DFT results

cubic TiTaNbRh (F4̄3m, no. 216) was studied in r²SCAN, where its energy above hull equals 83 meV/atom, its cohesive energy equals 6.48 eV/atom, its states at Fermi level equals 0.95 per eV per atom, its unenhanced Sommerfeld coefficient equals 8.96 mJ/(mol K²), its density equals 10.94 g/cm³ and its formation energy with spin-orbit coupling equals -0.358 eV/atom.